Computed values

Crystal	Space group	Case	Functional	Remark	Result
triclinic C3H9N3O3	P-1	-	r²SCAN+SOC	-	valence spin splitting 0.00 meV; valence spin splitting coefficient α 0.00 eV Å; conduction spin splitting 0.00 meV; conduction spin splitting coefficient α 0.00 eV Å
SrPdZnGa2	I-4m2	-	r²SCAN	-	electrons per atom (filled shells, Pd 4d) 9.4; band centre from the Fermi level (filled shells, Pd 4d) -3.19 eV; electrons per atom (filled shells, Zn 3d) 9.9; band centre from the Fermi level (filled shells, Zn 3d) -7.50 eV; electrons per atom (filled shells, Ga 4s) 1.4; band centre from the Fermi level (filled shells, Ga 4s) -6.45 eV
triclinic C8H7BrO2Ru	P-1	-	PET-MAD-S 1.6+D3(BJ) (machine-learned potential)	-	lowest optical phonon at the zone centre (negative if imaginary) 37.04 cm⁻¹
tetragonal GaTaY	P4/nmm	with the lattice vectors of ScTaGa	HSE12s	-	density of states within about 0.2 eV of the Fermi level 0.508 states/eV per atom
Sc2FeRh5	Pbam	-	r²SCAN	-	field gradient Vzz (Sc) 0.17 ×10²¹ V/m²; field gradient's asymmetry (Sc) 0.95; quadrupole coupling size (Sc) 0.893 MHz; highest NQR line (Sc) 0.173 MHz; field gradient Vzz (Fe) 2.29 ×10²¹ V/m²; field gradient's asymmetry (Fe) 0.48
orthorhombic Ge2Sc	Fmmm	-	HSE06	-	density of states within about 0.4 eV of the Fermi level 0.418 states/eV per atom
In6Br5Cl	Immm	-	r²SCAN+rVV10	-	nearest neighbours (In–Cl) 3.32 Å; nearest neighbours (In–Br) 3.35 Å
rhombohedral TaCoO3	R-3	-	PBEsol	-	lowest optical phonon at the zone centre (negative if imaginary) 91.78 cm⁻¹
trigonal ZnCuYP2	P3m1	at a temperature of 300 K	r²SCAN	-	median speed (heat carriers along the worst direction) 2.1 km/s; median lifetime (heat carriers along the worst direction) 17 ps
RhAuIn2	P4/mmm	-	r²SCAN	-	energy of formation -0.29 eV per atom
monoclinic YSrO	C2/m	-	HSE06	doubtful: it includes the strain energy of another functional's geometry	energy of formation -2.01 eV per atom
orthorhombic Cu3Lu2CsSe5	Cmcm	-	r²SCAN	-	mean Bader basin volume (Cs) 33.0 Å³; mean Bader basin volume (Lu) 14.3 Å³; mean Bader basin volume (Cu) 14.9 Å³; mean Bader basin volume (Se) 29.5 Å³